DFT results

Calculations on tetragonal Ge1 Ir2 La1 (space group I41/amd, #141) with r²SCAN yield an E_above_hull of 0.0 meV/atom, an E_coh of 6.39 eV atom⁻¹, a density of states at the Fermi level of 0.30 per eV per atom, a band-structure Sommerfeld coefficient γ_band of 2.80 mJ/(mol K²), a mass per unit volume of 12.49 g/cc and a DFT+SOC formation energy of -0.853 eV atom⁻¹.